{"compound": "V4ZnCu3O14", "space_group": "P1, #1", "system": "temperature: 300", "method": "HSE06 hybrid DFT", "Γ_4ph/Γ_total of heat-carrying modes (300 K, BTE, HSE06) [%]": 28.6, "thermal-conductivity-weighted median phonon mean free path at 300 K from HSE06 BTE calculations [nm]": 9.7}
{"compound": "MoF3", "space_group": "R32, #155", "system": "temperature: 300", "method": "HSE06 hybrid DFT", "Γ_4ph/Γ_total of heat-carrying modes (300 K, BTE, HSE06) [%]": 17.9, "thermal-conductivity-weighted median phonon mean free path at 300 K from HSE06 BTE calculations [nm]": 20.5}